Computed values

1. AlMn2Ni4Sn (P4/mmm, No. 123): r²SCAN magnetic moment 9.61 μB per formula unit